When tetragonal CoMnSrP₂ (I4̄m2, #119) is calculated with r2SCAN meta-GGA, the NN Co–P separation is 2.30 Å, the NN Mn–P separation is 2.30 Å and the NN Sr–P separation is 3.23 Å.
When a film of Ru(0001) on olivine-structured BeAl₂O₄(100) is calculated with r2SCAN+rVV10 with HSE06 band edges, the electron barrier height is 5.11 eV.
We ran r2SCAN+rVV10 on KAgMgS2 (P2/c) and found that its ΔHf is -1.13 eV/atom.
We ran r2SCAN+rVV10 shifted to the HSE06 gap on trigonal InGeS₃ (P3̄1m, #162) and found that its zero-frequency electronic refractive index is 2.62, its electronic dielectric constant is 6.85, its n at 589 nm is 2.82, its long-wavelength Δn is 0.234, its birefringence at 589 nm is 0.290 and its direct absorption edge (α = 1 μm⁻¹) is 2.91 eV.
We ran DFT-LDA on monoclinic Cd₂Cs₂SSe₂ (C2/m, #12) and found that its minimum optical phonon frequency ω_min at the Γ point (imaginary modes negative) is 22.43 1/cm.
We ran r2SCAN meta-GGA on tetragonal Ru₃V₂Zr (P4/mmm, #123) and found that its ΔHf is -0.40 eV/atom.
When Cs3GdV2O8 (P-3m1) is calculated with r2SCAN meta-GGA, the energy above the hull (EAH) is 0.0 meV/atom, the atomization energy per atom is 5.50 eV/atom and the density is 4.80 g cm⁻³.
When tetragonal AgSrSeF (P4/nmm, #129) is calculated with r2SCAN+rVV10, the bulk modulus K is 63 GPa.
We ran r2SCAN+rVV10 on LiBNH5 (Pbca) and found that its stiffness matrix element C44 is 10.3 GPa, its stiffness matrix element C55 is 12.4 GPa and its stiffness matrix element C66 is 5.4 GPa.
When tetragonal RaLi₂P₂ (I4/mmm, #139) is calculated with r2SCAN meta-GGA, the average Bader volume of Li is 3.7 Å^3, the average Bader volume of Ra is 29.8 Å^3 and the average Bader volume of P is 33.7 Å^3.
We ran r2SCAN meta-GGA on tetragonal AlCoPt₂ (I4/mmm, #139) and found that its Al NQCC (absolute value) is 1.81 MHz and its highest pure quadrupole resonance frequency of aluminum is 0.542 MHz.
When La5Sn (C2/m) is calculated with r2SCAN meta-GGA, the average partial charge on lanthanum by Bader partitioning is 0.35 e and the average partial charge on tin by Bader partitioning is -1.74 e.
When rhombohedral AlAg₂Ca (R3̄m, #166) is calculated with r2SCAN meta-GGA, the Ag 4d orbital occupancy per atom is 9.8, the normalized first moment of the occupied Ag 4d projected density of states about EF is -5.39 eV, the Al 3p orbital occupancy per atom is 3.0 and the normalized first moment of the occupied Al 3p projected density of states about EF is -2.34 eV.
When PtSnO (P-1) is calculated with r2SCAN+rVV10, the density is 12.25 g cm⁻³, the atomization energy per atom is 5.27 eV/atom and the total DOS at the Fermi energy is 0.195 per eV per atom.
We ran r2SCAN meta-GGA on orthorhombic AuCa₂Ge₃ (Fddd, #70) and found that its ωp is 1.97 eV, its square root of the mean-square Fermi velocity is 4.80 ×10⁵ m/s, its ρλ is 62.2 ×10⁻¹⁶ Ω m², its lowest free-carrier plasma energy is 1.50 eV, its largest principal value of ωp is 2.24 eV and its product of bulk resistivity and mean free path (ρ0λ) along the optimal axis is 50.4 ×10⁻¹⁶ Ω m².
When the (01-12) surface of Ca3Al2O6 (R-3m) is calculated with r2SCAN meta-GGA (remark: perhaps lowered by a distortion), the surface energy per unit area is 1.10 J/m2.
We ran r2SCAN with HSE06's shift on amorphous Hf51Sc31Zr18 oxynitride with 23% N (remark: a learned potential made the glass) and found that its computed Tauc gap energy ET is 3.737 eV and its refractive index n at λ = 633 nm is 2.290.
When Ba2Sc2Si2O (I4/mmm) is calculated with r2SCAN meta-GGA, the minimum optical phonon frequency ω_min at the Γ point (imaginary modes negative) is 76.37 1/cm.
When the point defect V(F)⁰ (2-fold site) in tetragonal NbNaRb₂OF₅ (I4mm, #107) (30-atom supercell, elemental reference states) is calculated with PET-MAD-S 1.6 (machine-learned potential), the E_f is 6.74 eV.
We ran HSE06 + SOC on electrons in ThAl4C4 (I4/m) and found that its maximum S²σ/τ at room temperature is 12 ×10¹⁰ W/(m K² s), its maximum S²σ/τ at 600 K is 24 ×10¹⁰ W/(m K² s) and its maximum S²σ/τ at 900 K is 35 ×10¹⁰ W/(m K² s).
When tetragonal V₃K₅O₁₀ (P4₁2₁2, #92) is calculated with r2SCAN meta-GGA, the bulk modulus K is 33 GPa.
We ran r2SCAN+rVV10 on Pm-3m HoMg(110) on Pm-3m HfIr3(110) and found that its interface separation energy is 4.78 J/m2, its shortest nearest-neighbor distance across the interface is 2.62 Å and its work function of HoMg minus that of HfIr₃ is -1.17 eV.
We ran r2SCAN meta-GGA on orthorhombic SnZnHfMg (Pmmm, #47) and found that its NN Hf–Sn separation is 2.98 Å and its NN Mg–Zn separation is 2.98 Å.
We ran r2SCAN meta-GGA on 10H-ZnS (P6₃mc, #186) (at T = 300 K) and found that its lattice thermal conductivity κL is 28 W/m-K, its isotopically pure lattice thermal conductivity is 31 W/m-K, its phonon thermal conductivity κph in grains of size 100 nm is 8.9 W/m-K, its phononic thermal diffusivity is 15 mm²/s, its volumetric specific heat at constant volume is 1.91 MJ/(m³ K) and its anharmonic linewidth/frequency (heat-capacity-weighted, %) is 1.8. Experimentally, ZnS (F-43m) has a thermal conductivity of 27 W/(m K) (m-ZnS grade).
When the point defect La(Pb) in cerussite (PbCO₃) (Pnma, #62) (in the growth limit that most favours this defect) is calculated with r2SCAN with HSE06 band edges, the energy of defect formation with the Fermi level at the gap centre is -0.57 eV.
When tetragonal Cs₄SiS₄ (P4₂/nmc, #137) is calculated with r2SCAN+rVV10, the energy above the hull (EAH) is 16 meV/atom, the atomization energy per atom is 3.65 eV/atom and the density is 3.64 g cm⁻³.
We ran r2SCAN meta-GGA on Mg2HfO4 (C2/m) (at 300 K) and found that its a-axis lattice thermal conductivity of a single 100 nm grain is 4.3 W/m-K, its b-axis κph within one 100 nm crystallite is 10 W/m-K and its c-axis κph within one 100 nm crystallite is 5.1 W/m-K.
When monoclinic Fe₃La₄C₅ (C2/m, #12) is calculated with r2SCAN meta-GGA, the largest spin magnetic moment in an atom-centered sphere is 2.44 μB.
When the point defect Cd(Al) in V-phase AlSc₂Si₂ (1 out of 6) is calculated with r2SCAN+SOC, the electronic density of states near the Fermi level (within about 0.4 eV) is 0.333 states/eV per atom.
We ran r2SCAN meta-GGA on Co6Sn5B2 (P-62m) and found that its Co 3d partial density of states at the Fermi level per eV per Co atom is 0.47, its Sn 5s partial density of states at the Fermi level per eV per Sn atom is 0.036, its Sn 5p partial density of states at the Fermi level per eV per Sn atom is 0.13 and its B 2p partial density of states at the Fermi level per eV per B atom is 0.075.
When rhombohedral In₆AsO₁₂ (R3̄, #148) is calculated with r2SCAN meta-GGA, the EFG Vzz (In) is -16.2 ×10²¹ V/m², the asymmetry parameter of the electric field gradient at In is 0.29, the In NQCC (absolute value) is 302 MHz, the highest pure quadrupole resonance frequency of indium is 49.9 MHz, the EFG Vzz (As) is 0.74 ×10²¹ V/m² and the asymmetry parameter of the electric field gradient at As is 0.00.
When monoclinic Co₂Te₃Se (C2/m, #12) is calculated with HSE06 hybrid DFT, the computed energy band gap is 0.00 eV.